First-principles data

[GW (G0W0 from PBE)] cubic SrF2, under an applied pressure of 6 GPa: calculated direct gap Eg,dir = 10.70 eV
[PET-OMAD-S+D3(BJ) (machine-learned potential)] SnGeBi4Te8 [Cm], sheet, 2 layers: cleavage energy = 0.78 J/m2